[DFT-LDA] AsF4I (space group P4/nmm) (remark: doubtful: it relaxed to a cell whose proportions differ from the given one's by over 8%): cell volume V = 211.6 Å³, number of atoms in the cell = 12
[DFT (r2SCAN)] Ir6Al2B (iridium aluminum boride) (space group Fm-3m): unit cell volume = 487.2 Å³, number of formula units Z = 4, volume per atom = 13.53 Å³
[rigid-ion Morse (force field)] Sr2CaO3 (space group P-3m1): unit cell volume (6 atoms) = 94.70 Å³, volume per atom = 15.78 Å³
[AM05] Ca1 O2 S2 Sr3 (space group P4/mmm): cell volume (8 atoms) = 175.2 Å³, volume per atom = 21.90 Å³
[DFT (r2SCAN)] PbCdF4 (lead cadmium fluoride) (space group P4/mmm): volume of the unit cell = 90.31 Å³, number of formula units Z = 1
[PET-OMat-S (machine-learned potential)] Y3PAs2 (space group Immm): unit cell volume = 289.1 Å³, number of atoms in the cell = 12, volume per atom = 24.09 Å³
[DFT (r2SCAN)] Cs2PbF6 (cesium lead fluoride) (space group P-3m1): volume of the conventional unit cell = 179.1 Å³, number of formula units Z = 1
[LAK] intermetallic Mg2AuAg (space group P4/mmm): cell volume (4 atoms) = 74.04 Å³, volume per atom = 18.51 Å³
[AM05] Nb: cell volume V = 34.76 Å³, number of atoms in the cell = 2
[hybrid DFT (HSE06)] LiGdF4 (lithium gadolinium fluoride) (space group I41/a): cell volume = 300.5 Å³, number of atoms in the cell = 24
[DFT (PBE)] Pb2ZrTiO6 (lead zirconium titanium oxide) (space group P4mm): unit cell volume = 143.2 Å³, number of atoms in the cell = 10
[rSCAN] RbTaAs2 (rubidium tantalum arsenide) (space group I-42d): unit cell volume = 573.1 Å³, number of formula units Z = 4
[r²SCAN+rVV10] Ge1 Pb1 S2 (space group P1): conventional cell volume (8 atoms) = 193.0 Å³
[DFT (r2SCAN)] intermetallic GdAg2 (space group I4/mmm): cell volume = 130.5 Å³, number of formula units Z = 2
[Tersoff (force field)] C1 Si1 (space group Cm): cell volume V = 127.3 Å³, number of atoms in the cell = 12
[rev-vdW-DF2] HfZrVSe6 (hafnium zirconium vanadium selenide) (space group R3): unit cell volume (hexagonal axes, 27 atoms) = 625.1 Å³